First-principles data

Task: estimate the r²SCAN result for tetragonal ordered Sr₀.₈Ca₀.₂Mg (P4/mmm).
Answer: ε2^inter(0.5 eV) 46, ε2^inter(0.75 eV) 16, ε2^inter(1 eV) 12, ε2^inter(1.25 eV) 8.9, ε2^inter(1.5 eV) 8.1 and ε2^inter(2 eV) 11